## Hf2ZrTaSi2 (space group Fmm2, #42)
MACE-MPA-0 (machine-learned potential) results
shear modulus (VRH average): 83.80 GPa
VRH-averaged elastic modulus E: 213.1 GPa
νH: 0.272
polycrystalline P-wave velocity: 5.064 km s⁻¹
vt (polycrystal): 2.835 km s⁻¹
ΘD (elastic): 357.2 K

## Zr8MnNi (space group C2/m, #12), 1 + 1 superlattice
MACE-MPA-0 (machine-learned potential) results
shear modulus (VRH average): 27.16 GPa
VRH-averaged elastic modulus E: 74.56 GPa
νH: 0.372
polycrystalline P-wave velocity: 4.422 km s⁻¹
vt (polycrystal): 1.994 km s⁻¹
ΘD (elastic): 244.6 K

## HfZnNi (space group I4mm)
PET-OMat-S (machine-learned potential) results
shear modulus (VRH average): 33.95 GPa
VRH-averaged elastic modulus E: 93.61 GPa
stiffness matrix element C11: 144.3 GPa
stiffness matrix element C12: 114.0 GPa
stiffness matrix element C13: 121.6 GPa
stiffness matrix element C33: 161.6 GPa

## B2PSb (space group R3m, #160)
PET-OMAD-S (machine-learned potential) results
shear modulus (VRH average): 88.16 GPa
VRH-averaged elastic modulus E: 215.3 GPa
stiffness matrix element C11: 251.2 GPa
stiffness matrix element C12: 71.10 GPa
stiffness matrix element C13: 58.65 GPa
stiffness matrix element C33: 280.0 GPa

## PbMg4Te3Se2 (space group C2/m, #12)
DFT-PBEsol results
shear modulus (VRH average): 30.84 GPa
VRH-averaged elastic modulus E: 77.37 GPa
highest Gamma-point phonon wavenumber of the calculated cell: 244.2 1/cm
νH: 0.255
polycrystalline P-wave velocity: 4.090 km s⁻¹
vt (polycrystal): 2.346 km s⁻¹

## BaLaPd2Sb2 (space group P-3m1, #164)
PET-OMat-S (machine-learned potential) results
shear modulus (VRH average): 20.20 GPa
VRH-averaged elastic modulus E: 54.63 GPa
stiffness matrix element C11: 112.4 GPa
stiffness matrix element C12: 78.50 GPa
stiffness matrix element C13: 38.15 GPa
stiffness matrix element C33: 65.26 GPa

## Ba3CaMg4Bi8 (space group I4mm)
SevenNet-0 (machine-learned potential) results
shear modulus (VRH average): 9.42 GPa
VRH-averaged elastic modulus E: 24.88 GPa
highest Gamma-point phonon wavenumber of the calculated cell: 196.5 1/cm
mixing energy relative to BaMgBi2 and CaMgBi2 in the P4/nmm structure: 1.652 meV atom⁻¹
νH: 0.320
polycrystalline P-wave velocity: 2.308 km s⁻¹

## IrCu2Al4 (space group Cmmm, #65)
PET-OMAD-S (machine-learned potential) results
shear modulus (VRH average): 78.64 GPa
VRH-averaged elastic modulus E: 197.4 GPa
νH: 0.255
polycrystalline P-wave velocity: 5.803 km s⁻¹
vt (polycrystal): 3.327 km s⁻¹
ΘD (elastic): 453.7 K